{"compound": "Cd2STe", "space_group": "P-4m2, no. 115", "method": "PBEsol on HSE06 bands with spin–orbit coupling", "remark": "doubtful", "hole mobility in the ab plane at 300 K [cm²/Vs]": 126.6, "hole mobility along the c axis at 300 K [cm²/Vs]": 51.85, "hole mobility along the stress direction at 300 K [cm²/Vs]": 126.6, "average hole mobility perpendicular to the stress at 300 K [cm²/Vs]": 89.22}